{"compound": "4H-SnS2", "space_group": "P63mc", "method": "r2SCAN+rVV10", "vibrational contribution to the entropy at 50 K [J/(mol K)]": 9.0, "vibrational contribution to the entropy at 100 K [J/(mol K)]": 26.7, "vibrational contribution to the entropy at 200 K [J/(mol K)]": 61.2, "vibrational contribution to the entropy at 298 K [J/(mol K)]": 87.0, "vibrational contribution to the entropy at 600 K [J/(mol K)]": 136.5, "vibrational contribution to the entropy at 1000 K [J/(mol K)]": 174.3, "experimental value": "SnS2 (hexagonal, P-3m1): standard entropy = 87.4 J/(mol K) (298.15 K)"}
{"compound": "KPH2S2", "space_group": "C2/c", "method": "DFT (r2SCAN)", "vibrational contribution to the entropy at 50 K [J/(mol K)]": 31.2, "vibrational contribution to the entropy at 100 K [J/(mol K)]": 70.2, "vibrational contribution to the entropy at 200 K [J/(mol K)]": 123.0, "vibrational contribution to the entropy at 298 K [J/(mol K)]": 159.6, "vibrational contribution to the entropy at 600 K [J/(mol K)]": 237.6, "vibrational contribution to the entropy at 1000 K [J/(mol K)]": 303.0}